DFT results

crystal	space group	method	result
MgIrCl6	No. 5	r2SCAN+rVV10	EFG V_zz (Mg) 0.29 ×10²¹ V/m²; EFG asymmetry (Mg) 0.39; absolute value of eQV_zz/h at the magnesium nucleus 1.39 MHz; highest nuclear quadrupole resonance frequency of magnesium 0.405 MHz
Y11Ni4In9	No. 65	r²SCAN	EFG V_zz (Ni) 5.64 ×10²¹ V/m²; EFG asymmetry (Ni) 0.63; absolute value of eQV_zz/h at the nickel nucleus 22.1 MHz; highest nuclear quadrupole resonance frequency of nickel 11.8 MHz
La2RuZnC	No. 123	r²SCAN	EFG V_zz (La) -28.6 ×10²¹ V/m²; EFG asymmetry (La) 0.39; absolute value of eQV_zz/h at the lanthanum nucleus 142 MHz; highest nuclear quadrupole resonance frequency of lanthanum 30.1 MHz; EFG V_zz (Ru) -27.6 ×10²¹ V/m²; EFG asymmetry (Ru) 0.00
PbC10N2H8Br2	No. 12	r2SCAN+rVV10	EFG V_zz (N) -7.93 ×10²¹ V/m²; EFG asymmetry (N) 0.28; absolute value of eQV_zz/h at the nitrogen nucleus 3.92 MHz; highest nuclear quadrupole resonance frequency of nitrogen 3.22 MHz; EFG V_zz (Pb) -1.05 ×10²¹ V/m²; EFG asymmetry (Pb) 0.29